First-principles data

r²SCAN predicts that trigonal Hf1 In1 N1 Ti1 [P-3m1] has a total spin moment of 0.00 μB per formula unit.